Calculated properties

BiPtO (P4/nmm) | r²SCAN | unit cell volume (6 atoms) 109.1 Å³ | volume per atom 18.19 Å³
ordered In₀.₅Ga₀.₅As₀.₅Sb₀.₅ (Pm) | PBEsol | unit cell volume (12 atoms) 341.0 Å³ | volume per atom 28.41 Å³
Nb₁₀FeCo (I4/mmm) | r²SCAN | cell volume V (24 atoms) 406.4 Å³
YPt₃H₄ (P6₃/mmc) | r²SCAN | unit-cell volume (16 atoms) 169.0 Å³
AlNbO₄ (aluminum orthoniobate) (P4̄m2) | PBE | volume of the unit cell (6 atoms) 60.44 Å³ | volume per atom 10.07 Å³
NiPtO₃ (R3c) | r2SCAN+U | unit-cell volume (hexagonal axes) 312.9 Å³ | number of formula units Z 6
CuCdAlS₃ (Cm) | PBEsol | conventional cell volume 241.3 Å³ | number of formula units Z 2 | volume per atom 20.10 Å³
Sr2FeH6 (Fm-3m) | MACE-MPA-0 (machine-learned potential) | unit cell volume 408.3 Å³ | number of atoms in the cell 36
ordered Sn₀.₅Ge₀.₅S₀.₂₅Se₀.₇₅ (Pm) | r2SCAN+rVV10 | unit cell volume (8 atoms) 198.5 Å³
TcGaGe (Cmcm) | PBEsol | unit-cell volume (12 atoms) 169.9 Å³
Sn₃HfZr₂O₉ (Cmmm) | SevenNet-l3i5 (machine-learned potential) | cell volume V (Z = 2) 439.3 Å³
AuRhO₂ (P6₃/mmc) | PBEsol | volume of the conventional unit cell 99.57 Å³ | number of atoms in the cell 8 | volume per atom 12.45 Å³
HfSe (P63/mmc) | LDA | unit cell volume 72.83 Å³ | number of formula units Z 2
Cu₂NiAg (F4̄3m) | LDA | unit-cell volume (16 atoms) 192.9 Å³
ScMo₂B₄ (Immm) | PET-OMAD-S (machine-learned potential) | unit cell volume 137.4 Å³ | number of atoms in the cell 14 | volume per atom 9.812 Å³
Nb4S7Se (Cm) | rVV10 | volume of the unit cell 493.3 Å³ | number of atoms in the cell 24 | volume per atom 20.55 Å³
ZrCo3B2 (P6/mmm) | PBE | unit cell volume 62.00 Å³ | number of atoms in the cell 6 | volume per atom 10.33 Å³
YAgO₂ (P6₃/mmc) | r²SCAN | unit cell volume 131.9 Å³ | number of formula units Z 2
TiWO₅ (I4mm) | PBE | cell volume 248.3 Å³ | number of atoms in the cell 14
GeW₂O₆ (P2₁/m) | r2SCAN+rVV10 | volume of the conventional unit cell 1030 Å³ | number of formula units Z 8 | volume per atom 14.30 Å³
Sr₂PtCuN (P4/mmm) | r²SCAN | cell volume V (Z = 1) 102.4 Å³
c-elemental silicon | PBE+SOC | conventional cell volume 166.4 Å³ | number of atoms in the cell 8
Cd₂Zn₂TeSe₃ (Fmm2) | Stillinger-Weber (force field) | cell volume V 851.1 Å³ | number of formula units Z 4
delta-vanadium(III) nitride | GFN1-xTB (tight binding) | unit cell volume 66.42 Å³ | number of formula units Z 4 | volume per atom 8.303 Å³